monoclinic ordered Cs0.5Rb0.5O (C2/c)
functional: DFT-r2SCAN
cell volume: 389.4 Å³
number of atoms in the cell: 16

InGaN2 (P3m1)
functional: DFT (LDA)
conventional cell volume: 52.85 Å³
number of formula units Z: 1

tetragonal Ti4CuGa3 (P4/mmm)
functional: DFT-r2SCAN
unit-cell volume: 121.2 Å³
number of formula units Z: 1

tetragonal RuCo2GeSi2 (P4mm)
functional: PET-OMat-S (machine-learned potential)
unit-cell volume (Z = 1): 72.31 Å³

tetragonal FeIr2Al4 (P4_2/mmc)
functional: BEEF-vdW
volume of the unit cell (14 atoms): 204.5 Å³

hexagonal Pd2Ge (P-62m)
functional: DFT-PBEsol
volume of the unit cell (Z = 3): 132.3 Å³

AlN (F-43m)
functional: SevenNet-0 (machine-learned potential)
cell volume (8 atoms): 85.19 Å³

AlTi2O5 (Cmcm)
functional: r2SCANh
conventional cell volume: 344.0 Å³
number of formula units Z: 4
volume per atom: 10.75 Å³

orthorhombic ordered Rb0.5K0.5HI2 (I222)
functional: DFT-r2SCAN
conventional cell volume (16 atoms): 587.0 Å³

rhombohedral GaSc3O6 (R-3)
functional: MACE-MPA-0 (machine-learned potential)
cell volume (hexagonal axes, Z = 3): 361.2 Å³

trigonal La2ScN3 (P-3m1)
functional: DFT-r2SCAN
volume of the unit cell: 96.54 Å³
number of formula units Z: 1

9R Cu
functional: EAM (force field)
unit cell volume (hexagonal axes, 9 atoms): 107.3 Å³

trigonal Ti3Ga2C2 (P-3m1)
functional: DFT-r2SCAN
cell volume: 94.71 Å³
number of atoms in the cell: 7
volume per atom: 13.53 Å³

KNaSrSn (F-43m)
functional: optB88-vdW
volume of the conventional unit cell: 525.1 Å³
number of formula units Z: 4

rhombohedral YCr2As3 (R-3c)
functional: r2SCAN+rVV10
volume of the unit cell (hexagonal axes): 704.5 Å³
number of formula units Z: 6

NaAlH4 (I41/a)
functional: DFT-PBE
volume of the conventional unit cell: 279.1 Å³
number of formula units Z: 4